compound & symmetry & system & theory & result \\
\hline
AlNiRuMn & F$\bar{4}$3m & +2.25% uniaxial strain along [001], other dimensions held & SevenNet-0 (machine-learned potential) & lowest optical phonon at the zone centre (negative if imaginary) 119.2 cm⁻¹ \\
Al$_{4}$NPAs$_{2}$ & P$\bar{4}$2m & - & PBEsol & lowest optical phonon at the zone centre (negative if imaginary) 101.3 cm⁻¹ \\
PbGa$_{2}$Y$_{3}$Ge & Cm & - & PET-OMAD-S (machine-learned potential) & lowest optical phonon at the zone centre (negative if imaginary) 56.21 cm⁻¹ \\
SnCd$_{2}$Mg & P4/mmm & on the lattice of MgAg2Sn & r²SCAN & lowest optical phonon at the zone centre (negative if imaginary) 81.63 cm⁻¹; resistivity from phonons at 300 K (in the basal plane) 5.338 μΩ cm; resistivity from phonons at 300 K (along c) 4.608 μΩ cm; electron-phonon coupling constant λ 0.372; electrons' mean free path at 300 K 18.84 nm \\
MgRb$_{2}$I$_{4}$ & I4/mmm & - & PBEsol & lowest optical phonon at the zone centre (negative if imaginary) 21.34 cm⁻¹; mean electronic relative permittivity 3.443; long-wavelength refractive index (mean over directions) 1.856; birefringence (extraordinary less ordinary index) -0.035 \\
PtHgCl$_{6}$ & C2/m & -1.5% uniaxial strain along [001] & r2SCAN+D3(BJ) & lowest optical phonon at the zone centre (negative if imaginary) 47.16 cm⁻¹ \\
Sn$_{5}$Si$_{3}$ & Pm & - & MACE-MPA-0 (machine-learned potential) & lowest optical phonon at the zone centre (negative if imaginary) 43.68 cm⁻¹ \\
NiPt$_{2}$Fe & P4/mmm & -0.75% uniaxial strain along [001] & MACE-MPA-0 (machine-learned potential) & lowest optical phonon at the zone centre (negative if imaginary) 106.6 cm⁻¹ \\
In$_{4}$GaP$_{2}$As$_{3}$ & Imm2 & +1% biaxial strain in the (001) plane & SevenNet-l3i5+D3(BJ) (machine-learned potential) & lowest optical phonon at the zone centre (negative if imaginary) 45.43 cm⁻¹ \\
MoWSe$_{4}$ & R3m & - & r2SCAN+rVV10 & lowest optical phonon at the zone centre (negative if imaginary) 22.43 cm⁻¹ \\
orthorhombic RuB$_{2}$ & - & +2.25% shear strain between [001] and [100] & r²SCAN & lowest optical phonon at the zone centre (negative if imaginary) 141.2 cm⁻¹ \\
GaKGeSeS$_{3}$ & P1 & - & LDA & lowest optical phonon at the zone centre (negative if imaginary) 53.15 cm⁻¹ \\
FeB-type HfSi & - & at 5 GPa & PBEsol & lowest optical phonon at the zone centre (negative if imaginary) 117.8 cm⁻¹ \\
Ga3Al2N4P & Cm & -1% biaxial strain in the (010) plane & r²SCAN & lowest optical phonon at the zone centre (negative if imaginary) 111.1 cm⁻¹ \\
Cr$_{3}$N$_{2}$ & R$\bar{3}$m & on the lattice of Mo3N2 & SevenNet-0 (machine-learned potential) & lowest optical phonon at the zone centre (negative if imaginary) -71.66 cm⁻¹ \\
Zn$_{2}$MgSr & R$\bar{3}$m & - & r²SCAN & lowest optical phonon at the zone centre (negative if imaginary) 76.17 cm⁻¹; resistivity from phonons at 300 K (in the basal plane) 15.74 μΩ cm; resistivity from phonons at 300 K (along c) 44.02 μΩ cm; electron-phonon coupling constant λ 0.490; electrons' mean free path at 300 K 7.141 nm \\
CrHf$_{2}$N$_{3}$ & Immm & - & HSE06 & lowest optical phonon at the zone centre (negative if imaginary) 140.5 cm⁻¹ \\
Al$_{4}$CdAs$_{4}$S & R3m & -1% biaxial strain in the (10-10) plane & r²SCAN & lowest optical phonon at the zone centre (negative if imaginary) 40.21 cm⁻¹; mean electronic relative permittivity 7.633; long-wavelength refractive index (mean over directions) 2.763 \\
Zn$_{2}$Pt$_{2}$Rh$_{2}$MoNb & C222 & - & PBEsol & lowest optical phonon at the zone centre (negative if imaginary) 65.37 cm⁻¹ \\
SnRhCo$_{2}$Y$_{2}$ & C2/m & on the lattice of Y2Co2RhGe & PBEsol & lowest optical phonon at the zone centre (negative if imaginary) 69.14 cm⁻¹ \\
tetragonal YC$_{2}$ & I4/mmm & -1% biaxial strain in the (001) plane & PBEsol & lowest optical phonon at the zone centre (negative if imaginary) 357.5 cm⁻¹ \\
YClBr2 & C2/m & +1.5% biaxial strain in the (001) plane & r2SCAN+D3(BJ) & lowest optical phonon at the zone centre (negative if imaginary) 40.39 cm⁻¹ \\
Y2AgCu & P4/mmm & - & HSE06 & lowest optical phonon at the zone centre (negative if imaginary) 43.26 cm⁻¹ \\
AlIn$_{2}$Ga$_{2}$N$_{5}$ & R$\bar{3}$m & - & MACE-MPA-0 (machine-learned potential) & lowest optical phonon at the zone centre (negative if imaginary) 68.02 cm⁻¹ \\
PtIr$_{2}$ & Immm & on the lattice of Ir2Ni & PBEsol & lowest optical phonon at the zone centre (negative if imaginary) 145.8 cm⁻¹; electron-phonon coupling constant λ 0.333; electrons' mean free path at 300 K 9.924 nm \\
BAl$_{3}$P$_{3}$As & Pm & - & MACE-MPA-0 (machine-learned potential) & lowest optical phonon at the zone centre (negative if imaginary) 81.78 cm⁻¹ \\
Rh$_{5}$Sb$_{3}$ & Cmmm & - & PBEsol & lowest optical phonon at the zone centre (negative if imaginary) -62.50 cm⁻¹ \\
CuLaCa & Cmcm & - & HSE12 & lowest optical phonon at the zone centre (negative if imaginary) 49.29 cm⁻¹ \\
Mo$_{2}$Nb & Cmcm & at 6 GPa & HSE06 & lowest optical phonon at the zone centre (negative if imaginary) 148.2 cm⁻¹ \\